* CuInSiS4 in I-4, Mg on In's site: r2SCAN with HSE06 band edges (remark: further charges may be stable) zero phonon line (electron capture at charge 0) 2.20 eV, relaxation energy (electron capture at charge 0) 0.22 eV, mean phonon energy (electron capture at charge 0) 40 meV, lower bound on the Huang Rhys factor (electron capture at charge 0) 5.3, classical barrier to nonradiative capture (electron capture at charge 0) 4.54 eV, emission peak if radiative (electron capture at charge 0) 1.98 eV
* 2H-Se2W in P63/mmc, no. 194, Ru_i defect: DD-RSH-CAM zero phonon line (hole capture at charge 0) 0.81 eV, relaxation energy (hole capture at charge 0) 0.13 eV, mean phonon energy (hole capture at charge 0) 24 meV, lower bound on the Huang Rhys factor (hole capture at charge 0) 5.6, classical barrier to nonradiative capture (hole capture at charge 0) 0.87 eV, emission peak if radiative (hole capture at charge 0) 0.68 eV
* Al3As4In in P-43m, no. 215, As_Al defect: r2SCAN with HSE06 band edges zero phonon line (electron capture at charge +1) 1.22 eV, relaxation energy (electron capture at charge +1) 0.18 eV, mean phonon energy (electron capture at charge +1) 30 meV, lower bound on the Huang Rhys factor (electron capture at charge +1) 6.0, classical barrier to nonradiative capture (electron capture at charge +1) 1.55 eV, emission peak if radiative (electron capture at charge +1) 1.05 eV
* wurtzite GaN in P63mc, N on Ga's site: DD-RSH-CAM zero phonon line (electron capture at charge +2) 2.46 eV, mean phonon energy (electron capture at charge +2) 20 meV
* Bi2S2Te in R3m, no. 160, V_Te defect: r2SCAN+rVV10 with HSE06 band edges (remark: further charges may be stable) zero phonon line (hole capture at charge 0) 0.59 eV, relaxation energy (hole capture at charge 0) 0.40 eV, mean phonon energy (hole capture at charge 0) 11 meV, lower bound on the Huang Rhys factor (hole capture at charge 0) 36.9, classical barrier to nonradiative capture (hole capture at charge 0) 0.02 eV
* chalcopyrite As2CdSi in I-42d, no. 122, Eu_Cd defect: r2SCAN with HSE06 band edges zero phonon line (electron capture at charge +1) 1.07 eV, relaxation energy (electron capture at charge +1) 0.13 eV, mean phonon energy (electron capture at charge +1) 28 meV, classical barrier to nonradiative capture (electron capture at charge +1) 1.76 eV, emission peak if radiative (electron capture at charge +1) 0.94 eV, emission width at 300 K (electron capture at charge +1) 0.20 eV
* trigonal Cu2BaGeS4 in P3121, #152, Nd incorporated on the Cu sublattice: r2SCAN with HSE06 band edges (remark: further charges may be stable) zero phonon line (electron capture at charge +1) 1.22 eV, relaxation energy (electron capture at charge +1) 0.47 eV, mean phonon energy (electron capture at charge +1) 24 meV, lower bound on the Huang Rhys factor (electron capture at charge +1) 19.3, classical barrier to nonradiative capture (electron capture at charge +1) 0.30 eV, emission peak if radiative (electron capture at charge +1) 0.75 eV
* BaMg3TiN4 in Cm, Mg vacancy, site 2a at 0.37 0 0.19: r2SCAN with HSE06 band edges (remark: further charges may be stable) zero phonon line (electron capture at charge -1) 2.10 eV, relaxation energy (electron capture at charge -1) 0.57 eV, mean phonon energy (electron capture at charge -1) 55 meV, emission peak if radiative (electron capture at charge -1) 1.53 eV
* CuGaMg2Se4 in I-42m, no. 121, N_Se defect: r2SCAN with HSE06 band edges (remark: further charges may be stable) zero phonon line (electron capture at charge 0) 1.54 eV, relaxation energy (electron capture at charge 0) 0.21 eV, mean phonon energy (electron capture at charge 0) 45 meV, classical barrier to nonradiative capture (electron capture at charge 0) 2.16 eV, emission peak if radiative (electron capture at charge 0) 1.33 eV, emission width at 300 K (electron capture at charge 0) 0.27 eV
* C7H6N4Zn in C2/c, no. 15, V_H defect, Wyck. 8f, x/a = 0.01, y/b = 0.24, z/c = 0.88: r2SCAN+rVV10 with HSE06 band edges zero phonon line (electron capture at charge +1) 4.03 eV, relaxation energy (electron capture at charge +1) 0.42 eV, mean phonon energy (electron capture at charge +1) 100 meV, lower bound on the Huang Rhys factor (electron capture at charge +1) 4.2, classical barrier to nonradiative capture (electron capture at charge +1) 7.72 eV, emission peak if radiative (electron capture at charge +1) 3.61 eV
* β-N4Si3 in P63/m, no. 176, Pd_Si defect: r2SCAN with HSE06 band edges zero phonon line (hole capture at charge -2) 2.93 eV, relaxation energy (hole capture at charge -2) 0.81 eV, mean phonon energy (hole capture at charge -2) 72 meV, classical barrier to nonradiative capture (hole capture at charge -2) 1.39 eV, emission peak if radiative (hole capture at charge -2) 2.12 eV, emission width at 300 K (hole capture at charge -2) 0.61 eV
* InO6Sr2Ta in P21/c, no. 14, Ta_In defect: r2SCAN with HSE06 band edges (remark: further charges may be stable) zero phonon line (hole capture at charge +1) 4.79 eV, relaxation energy (hole capture at charge +1) 0.82 eV, mean phonon energy (hole capture at charge +1) 84 meV, lower bound on the Huang Rhys factor (hole capture at charge +1) 9.8, classical barrier to nonradiative capture (hole capture at charge +1) 4.80 eV, emission peak if radiative (hole capture at charge +1) 3.97 eV
* Y2Mo3O12 in P-421m, interstitial Y: r2SCAN with HSE06 band edges zero phonon line (hole capture at charge +2) 3.56 eV, relaxation energy (hole capture at charge +2) 1.87 eV, mean phonon energy (hole capture at charge +2) 55 meV, classical barrier to nonradiative capture (hole capture at charge +2) 0.38 eV, emission peak if radiative (hole capture at charge +2) 1.69 eV, emission width at 300 K (hole capture at charge +2) 0.85 eV
* O2Te in Fdd2, no. 43, F_O defect: r2SCAN with HSE06 band edges (remark: further charges may be stable) zero phonon line (hole capture at charge -1) 2.73 eV, relaxation energy (hole capture at charge -1) 0.98 eV, mean phonon energy (hole capture at charge -1) 46 meV, classical barrier to nonradiative capture (hole capture at charge -1) 0.79 eV, emission peak if radiative (hole capture at charge -1) 1.76 eV, emission width at 300 K (hole capture at charge -1) 0.59 eV
* SrMgB2O5 in P21/c, Sr vacancy: r2SCAN with HSE06 band edges (remark: further charges may be stable) zero phonon line (electron capture at charge -1) 4.20 eV, relaxation energy (electron capture at charge -1) 1.34 eV, mean phonon energy (electron capture at charge -1) 92 meV, lower bound on the Huang Rhys factor (electron capture at charge -1) 14.6, classical barrier to nonradiative capture (electron capture at charge -1) 1.52 eV, emission peak if radiative (electron capture at charge -1) 2.86 eV
* P2PtS6 in C2, no. 5, As_S defect, Wyck. 4c, x/a = 0.24, y/b = 0.16, z/c = 0.24: r2SCAN+rVV10 with HSE06 band edges zero phonon line (electron capture at charge +1) 1.40 eV, relaxation energy (electron capture at charge +1) 0.68 eV, mean phonon energy (electron capture at charge +1) 15 meV, lower bound on the Huang Rhys factor (electron capture at charge +1) 44.6, classical barrier to nonradiative capture (electron capture at charge +1) 0.19 eV, emission peak if radiative (electron capture at charge +1) 0.72 eV
* α-Ge3N4, Ni_Ge defect, Wyck. 6c, x/a = 0.08, y/b = 0.51, z/c = 0: r2SCAN with HSE06 band edges (remark: further charges may be stable) zero phonon line (electron capture at charge 0) 2.55 eV, relaxation energy (electron capture at charge 0) 0.45 eV, mean phonon energy (electron capture at charge 0) 86 meV, lower bound on the Huang Rhys factor (electron capture at charge 0) 5.3, classical barrier to nonradiative capture (electron capture at charge 0) 2.43 eV, emission peak if radiative (electron capture at charge 0) 2.09 eV
* HfO2 in P42/nmc, no. 137, Ni_Hf defect: r2SCAN with HSE06 band edges (remark: further charges may be stable) zero phonon line (electron capture at charge -1) 4.25 eV, relaxation energy (electron capture at charge -1) 0.94 eV, mean phonon energy (electron capture at charge -1) 56 meV, classical barrier to nonradiative capture (electron capture at charge -1) 2.90 eV, emission peak if radiative (electron capture at charge -1) 3.30 eV, emission width at 300 K (electron capture at charge -1) 0.61 eV
* Ba3Sc4O9 in R-3m, Cl on O's site, site 18h at 0.16 0.84 0.78: r2SCAN with HSE06 band edges (remark: further charges may be stable) zero phonon line (hole capture at charge 0) 4.21 eV, relaxation energy (hole capture at charge 0) 0.86 eV, mean phonon energy (hole capture at charge 0) 54 meV, lower bound on the Huang Rhys factor (hole capture at charge 0) 15.7, classical barrier to nonradiative capture (hole capture at charge 0) 3.28 eV, emission peak if radiative (hole capture at charge 0) 3.35 eV
* Al4C2SSe in I-4, no. 82, V_C defect, on the 2a site, fractional coordinates 0, 0, 0: r2SCAN with HSE06 band edges (remark: further charges may be stable) zero phonon line (hole capture at charge +1) 1.20 eV, relaxation energy (hole capture at charge +1) 0.48 eV, mean phonon energy (hole capture at charge +1) 39 meV, lower bound on the Huang Rhys factor (hole capture at charge +1) 12.3, classical barrier to nonradiative capture (hole capture at charge +1) 0.27 eV, emission peak if radiative (hole capture at charge +1) 0.72 eV
* 4H-CSi in P63mc, no. 186, Fe_Si defect, on the 2b lattice site, (x, y, z) = (1/3, 2/3, 0.25): r2SCAN with HSE06 band edges zero phonon line (electron capture at charge +1) 2.22 eV, relaxation energy (electron capture at charge +1) 0.23 eV, mean phonon energy (electron capture at charge +1) 85 meV, lower bound on the Huang Rhys factor (electron capture at charge +1) 2.7, classical barrier to nonradiative capture (electron capture at charge +1) 4.26 eV, emission peak if radiative (electron capture at charge +1) 1.99 eV
* Ga7InN8 in Cm, no. 8, vanadium at the Ga position, 4b (0.25, 0.25, 0.5): r2SCAN with HSE06 band edges (remark: further charges may be stable) zero phonon line (electron capture at charge +2) 1.38 eV, relaxation energy (electron capture at charge +2) 0.52 eV, mean phonon energy (electron capture at charge +2) 85 meV, lower bound on the Huang Rhys factor (electron capture at charge +2) 6.1, classical barrier to nonradiative capture (electron capture at charge +2) 0.36 eV, emission peak if radiative (electron capture at charge +2) 0.86 eV
* ScSiTe3 in P-31m, Sc vacancy: r2SCAN+rVV10 with HSE06 band edges (remark: further charges may be stable) zero phonon line (electron capture at charge 0) 0.65 eV, relaxation energy (electron capture at charge 0) 0.45 eV, mean phonon energy (electron capture at charge 0) 16 meV, classical barrier to nonradiative capture (electron capture at charge 0) 0.02 eV
* CsSe3TmZn in Cmcm, no. 63, Zn_Tm defect: r2SCAN+rVV10 with HSE06 band edges zero phonon line (electron capture at charge 0) 2.22 eV, relaxation energy (electron capture at charge 0) 0.80 eV, mean phonon energy (electron capture at charge 0) 16 meV, lower bound on the Huang Rhys factor (electron capture at charge 0) 48.6, classical barrier to nonradiative capture (electron capture at charge 0) 0.63 eV, emission peak if radiative (electron capture at charge 0) 1.42 eV
* NaCl-type CdS, N_S defect: r2SCAN with HSE06 band edges zero phonon line (hole capture at charge -1) 0.66 eV, relaxation energy (hole capture at charge -1) 0.33 eV, mean phonon energy (hole capture at charge -1) 15 meV, lower bound on the Huang Rhys factor (hole capture at charge -1) 21.8, classical barrier to nonradiative capture (hole capture at charge -1) 0.08 eV, emission peak if radiative (hole capture at charge -1) 0.33 eV
* layered perovskite La2O7Ti2 in P21, no. 4, Ti_i defect: DD-RSH-CAM zero phonon line (hole capture at charge +3) 3.92 eV, relaxation energy (hole capture at charge +3) 1.35 eV, mean phonon energy (hole capture at charge +3) 79 meV, lower bound on the Huang Rhys factor (hole capture at charge +3) 17.0, classical barrier to nonradiative capture (hole capture at charge +3) 1.22 eV, emission peak if radiative (hole capture at charge +3) 2.57 eV
* AuO3Se in P-1, no. 2, F_O defect, on the 2i (0.39, 0.06, 0.82) site: r2SCAN+rVV10 with HSE06 band edges zero phonon line (hole capture at charge 0) 1.17 eV, classical barrier to nonradiative capture (hole capture at charge 0) 0.04 eV
* S3SeW2 in Pm, no. 6, V_W defect, 1b (0.49, 0.5, 1.0): r2SCAN+rVV10 with HSE06 band edges (remark: further charges may be stable) zero phonon line (hole capture at charge -2) 0.82 eV, relaxation energy (hole capture at charge -2) 0.07 eV, emission peak if radiative (hole capture at charge -2) 0.76 eV, emission width at 300 K (hole capture at charge -2) 0.14 eV
* Ba4Sb4Ti in P42/nmc, no. 137, Sm_Ba defect: r2SCAN+rVV10 with HSE06 band edges zero phonon line (hole capture at charge 0) 0.80 eV, relaxation energy (hole capture at charge 0) 0.17 eV, mean phonon energy (hole capture at charge 0) 18 meV, emission peak if radiative (hole capture at charge 0) 0.63 eV
* Ba3P4Sn2 in P21/c, no. 14, Ge_P defect, Wyckoff position 4e at (0.47, 0.07, 0.28): r2SCAN+rVV10 with HSE06 band edges zero phonon line (electron capture at charge 0) 0.72 eV, relaxation energy (electron capture at charge 0) 0.17 eV, mean phonon energy (electron capture at charge 0) 23 meV, lower bound on the Huang Rhys factor (electron capture at charge 0) 7.3, classical barrier to nonradiative capture (electron capture at charge 0) 0.43 eV, emission peak if radiative (electron capture at charge 0) 0.54 eV
* MoSe4W in P-3m1, no. 164, V_Se defect, crystallographic site 2d, x/a = 1/3, y/b = 2/3, z/c = 0.44: r2SCAN+rVV10 with HSE06 band edges zero phonon line (hole capture at charge -1) 0.89 eV, relaxation energy (hole capture at charge -1) 0.07 eV, emission peak if radiative (hole capture at charge -1) 0.82 eV, emission width at 300 K (hole capture at charge -1) 0.14 eV
* GeSe3Tl2 in P-1, no. 2, Se_Tl defect, on the 2i (0.11, 0.44, 0.33) site: r2SCAN+rVV10 with HSE06 band edges zero phonon line (electron capture at charge +1) 0.84 eV, relaxation energy (electron capture at charge +1) 0.66 eV, mean phonon energy (electron capture at charge +1) 13 meV, lower bound on the Huang Rhys factor (electron capture at charge +1) 49.7, classical barrier to nonradiative capture (electron capture at charge +1) 0.01 eV